Calculated properties

[r2SCAN+rVV10] BiLa5Se4 in Immm, no. 71: real part of the dielectric function at 633 nm = 2.5, absorptive part ε_2 of the complex permittivity for 633 nm light = 3.9
[r2SCAN] Co2ZrHf in P4/mmm, no. 123: absolute value of the spin moment μ_S at the Hf site (SOC included) = 0.19 μB, absolute value of the spin moment μ_S at the Zr site (SOC included) = 0.20 μB, absolute value of the spin moment μ_S at the Co site (SOC included) = 1.47 μB, net μ_spin (SOC) = 1.96 μB per formula unit
[r2SCAN] Ga2CaAs2O7 in R32, no. 155: average volume per atom = 15.2 A^3/atom
[r2SCAN] Al5Ni2La4 in P2/m, no. 10: hyperbolic bandwidth = 0.00 eV, average interband ε₂ between 800 and 2500 nm = 45
[r2SCAN+rVV10] AgIO2F2 in Cmcm, no. 63: average Bader charge of Ag = 0.82 e, average Bader charge of I = 2.82 e, average Bader charge of O = -1.11 e, average Bader charge of F = -0.71 e
[r2SCAN] MgBeS2 in I-42d, at 600 K: cubic anharmonicity of the forces at classical thermal amplitudes as a percentage of the harmonic term = 25, % of heat-carrying phonon scattering from 4ph processes = 11, percentage of lattice thermal conductivity from wave-like tunnelling = 3
[HSE06] B4 zinc(II) oxide, Sn_Zn-Ga_Zn pair: pairing energy ((Ga_Zn–Sn_Zn)^••• formed from Ga_Zn^• + Sn_Zn^••, energy released on pairing) = -0.81 eV, pairing energy ((Ga_Zn–Sn_Zn)^• formed from Ga_Zn^• + Sn_Zn^• + e⁻, energy released on pairing) = 0.00 eV
[r2SCAN+rVV10] NiNbTe2 in P2_1/c, no. 14: smallest nickel–nickel separation d_min = 2.50 Å, first-neighbor distance r(Ni–Te) = 2.54 Å, first-neighbor distance r(Ni–Nb) = 2.66 Å
[r2SCAN+rVV10] EuCsSiS4 in P2_12_12_1, no. 19, V_Si^×, μ_Si at the Si-rich limit (remark: ends as S on Si's site beside a vacancy of S): unrelaxed formation energy E_f = 7.53 eV, net moment change = 2 μB
[r2SCAN+rVV10] CuMnTe2 in P-4m2: μ_Cu = -0.15 μB, μ_Mn = 4.16 μB, μ_Te = -0.10 μB
[HSE06 + spin-orbit coupling] TaBa2O3N in Cmcm, no. 63, conduction-band electrons: maximum power factor divided by relaxation time at room temperature = 8.9 ×10¹⁰ W/(m K² s), maximum power factor divided by relaxation time at 600 K = 17 ×10¹⁰ W/(m K² s), maximum power factor divided by relaxation time at 900 K = 25 ×10¹⁰ W/(m K² s)
[r2SCAN] La2RhAu3Ga4 in P-4m2: theoretical band gap with SOC = 0.00 eV